P21/c LaTaO4(001) on Fm-3m MnS(100) by r2SCAN+rVV10 -> separation work 0.85 J/m², minimum atom–atom distance between film and substrate 2.05 Å, interfacial dipole energy -1.56 eV
Sr5W2N7 (space group P-1, No. 2) by r²SCAN -> G-modulus 35.2 GPa, Young modulus 91.2 GPa, Poisson's ratio σ 0.30, ρ_calc 5.94 g/cm³, bulk modulus 71.5 GPa, universal anisotropy 0.58
Ag4CdSi2S7 (space group Cc, No. 9), conduction electrons by HSE06+SOC -> thermopower S with 1e+18 carriers/cm³ at 900 K -458 uV/K, thermopower S with 1e+19 carriers/cm³ at 900 K -264 uV/K, thermopower S with 1e+20 carriers/cm³ at 900 K -102 uV/K
Cs2Am3O6 (space group C2/m, No. 12) by r²SCAN -> volume magnetization μ_0M 0.86 T, degree of spin polarisation at the Fermi energy 100 %
6H-SiC(000-1) contacted by LaTe by r2SCAN with HSE06 band edges (remark: this method failed its lab check) -> barrier height Φ_Bn 2.38 eV, barrier height Φ_Bp 0.53 eV
La2AuIn3 (space group Pmm2, No. 25) by r²SCAN -> average La Bader charge 1.42 e, average Au Bader charge -1.22 e, average In Bader charge -0.54 e
TiGeO4 (space group Cmmm, No. 65), substitutional nitrogen impurity at the oxygen site, Wyckoff position 4h (0.2, 0, 0.5) by HSE -> charge-state transition level (-/0) referenced to the VBM 1.35 eV, charge-state transition level (-/0) under the CBM 1.55 eV
Ir2ZnAl8 (space group C2/m, No. 12) by r²SCAN -> number of interstitial electrons per formula unit 0.58
La2Ni3RuSi4 (space group P-4m2, No. 115) by r²SCAN -> G-modulus 78.6 GPa, Young modulus 197 GPa, Poisson's ratio σ 0.25, ρ_calc 6.77 g/cm³, bulk modulus 133 GPa, universal anisotropy 0.35
MoTe2 (space group P-6m2, No. 187) by r2SCAN+SOC (remark: The undoped crystal's own electrons and holes change the coefficient by 10 μV/K or more up to 10¹⁹ per cm³ at 900 K, and the second set's often at heavier doping and lower temperature too. Those values hang on the gap, and on giving electrons and holes the same relaxation time. r2SCAN usually makes a gap too narrow. HSE06 gives these bands a gap of 1.17 eV) -> intrinsic Seebeck coefficient at 600 K -268 uV/K, intrinsic Seebeck coefficient at 900 K -152 uV/K
CoSb2O6 (space group P42/mnm, No. 136) by revTPSS -> net magnetization 0.34 Bohr magnetons per atom
Gd2Cu2O2SeS (space group P4mm, No. 99) by r²SCAN -> G-modulus 41.8 GPa, Young modulus 109 GPa, Poisson's ratio σ 0.30, ρ_calc 7.54 g/cm³, bulk modulus 90.9 GPa, universal anisotropy 0.61